With HSEsol, we obtain for B2BaCoIr [I-4m2] a mean density of states in a window of roughly ±0.4 eV centred on EF of 0.176 states/eV per atom.
Calculations on C20H24F6N6O2Si [P-1] with r2SCAN+rVV10 shifted to the HSE06 gap yield a refractive index at 589 nm in a direction 24° from the a axis of 1.51, a 589 nm refractive index for polarization 29° off the c-axis of 1.87 and a n(589 nm) at 38° from the b axis of 2.10.
With r2SCAN meta-GGA, we obtain for Ca2GaLaS5 [Pnma] a density of 3.58 g/cc, an energy above the convex hull of competing phases of 76 meV per atom and a cohesive energy (E_coh) of 4.82 eV atom⁻¹.
With HSE06 hybrid DFT, we obtain for BiCuO8P2 [P21/m] a calculated bandgap of 0.80 eV.
With PET-MAD-S 1.6 (machine-learned potential), we obtain for La4Pd3Pt [Pmm2] a polycrystalline shear modulus in the Voigt-Reuss-Hill approximation of 14.39 GPa, an E_Hill of 39.91 GPa and a VRH Poisson's ratio of 0.387.
Calculations on C7H11NOS [P-1] with r2SCAN + spin-orbit coupling yield a valence-band spin splitting of 0.00 meV, an α (VB spin splitting) of 0.00 eV Å, a spin-orbit-induced spin splitting in the conduction band of 0.00 meV and a spin-splitting strength α in the conduction band of 0.00 eV Å.
With r2SCAN+rVV10, we obtain for Br4Fr2I2Nb [I4/mmm] an unsigned on-site spin magnetic moment (Nb, w/ SOC) of 0.68 μB and a spin contribution to the total magnetic moment with SOC of 1.00 μB per formula unit.
Calculations on CoSn2Y [Immm] with r2SCAN meta-GGA yield a calculated Eg^SOC of 0.00 eV.
With SevenNet-0 (machine-learned potential), we obtain for AuCuHf2Zr8 [I4/mmm] a ΔHf of -0.10 eV atom⁻¹.
Calculations on Nb2S5SeW [Cm] with r2SCAN+rVV10 yield a D(EF) of 0.57 per eV per atom.
Calculations on AuRhSn2 [P-3m1] with r2SCAN+rVV10 (remark: doubtful) yield an average Fermi velocity of 8.817 10⁵ m/s.
Calculations on a Mg_Ti-Mg_Ti pair in anatase O2Ti with HSE06 hybrid DFT (remark: the host may rearrange around Mg_Ti–Mg_Ti(-1)) yield an association energy for Mg_Ti′ + Mg_Ti× -> (Mg_Ti-Mg_Ti)′ (energy released on pairing) of 1.28 eV.
Calculations on CaRhSb [Pnma] with r2SCAN meta-GGA yield a Drude plasma frequency of 3.58 eV, a square root of the mean-square Fermi velocity of 4.36 ×10⁵ m/s, a ρ0 × λ of 18.2 ×10⁻¹⁶ Ω m², a plasma frequency along the direction where it is lowest of 2.84 eV, a max. plasma freq. of 4.24 eV and a ρ × λ (best axis) of 13.4 ×10⁻¹⁶ Ω m².
Calculations on ClCrTb8Te13 [Cmc21] with r2SCAN+rVV10 yield a mean energy of the filled tellurium 5p states measured from the Fermi level of -2.74 eV, a 3p orbital population per Cl atom (occupied states) of 5.4 and a mean energy of the filled chlorine 3p states measured from the Fermi level of -5.49 eV.
With r2SCAN meta-GGA, we obtain for Rh2SbSr2 [C2/c] a C_abs/V of a small sphere in water (400–700 nm) of 21 μm²/μm³ and a C_abs/V of a small sphere in water (700–1350 nm) of 4.6 μm²/μm³.
With HSE06 hybrid DFT, we obtain for Li6OTe2 [Fm-3m] a cell volume per atom of 17.3 Å^3/atom.
With r2SCAN+rVV10, we obtain for BaBr6NaNp [P-31c] a VB1–VB2 splitting in the spin channel of the VBM of 0.00 eV and a magnitude of the VBM offset between spin channels of 2.10 eV.
Calculations on C3Ga3Hf2Nb4 [C2/c] with r2SCAN meta-GGA yield a ΔHf of -0.70 eV atom⁻¹.
Calculations on SrZrP2O8 [P-3m1] with MACE-MPA-0+D3(BJ) (machine-learned potential) yield a ΔHf of -3.00 eV atom⁻¹.
With r2SCAN+U, we obtain for BiCu3O4 [Pm-3n] a Bi 6s projected DOS at the Fermi level (states/eV per Bi atom) of 0.002, a Bi 6p projected DOS at the Fermi level (states/eV per Bi atom) of 0.016, a Cu 3d projected DOS at the Fermi level (states/eV per Cu atom) of 0.39 and an O 2p projected DOS at the Fermi level (states/eV per O atom) of 0.13.
Calculations on In2NTi6 [Fm-3m] with r2SCAN+SOC (remark: doubtful: it includes the strain energy of another functional's geometry) yield a ΔHf of -0.62 eV atom⁻¹.
Calculations on the (1 0 0) Mg4SSe3 surface [Pmn21] (Mg2Se2 termination above Mg2SeS, from the bulk band edges) with r2SCAN+rVV10 yield a VBM depth below vacuum of 6.68 eV.
Calculations on C11H18N8O3 [Pmn21] with r2SCAN+rVV10 yield a 2p orbital population per C atom (occupied states) of 2.4, an occupied C 2p band centre relative to the VBM of -4.99 eV, a 1s orbital population per H atom (occupied states) of 0.6, an occupied H 1s band centre relative to the VBM of -5.48 eV, a 2p orbital population per O atom (occupied states) of 4.6 and an occupied O 2p band centre relative to the VBM of -3.31 eV.
With r2SCAN meta-GGA, we obtain for CaCuO2 [P21/c] an energy above the convex hull of 27 meV per atom, a cohesive energy (E_coh) of 4.90 eV atom⁻¹ and a density of 4.72 g/cc.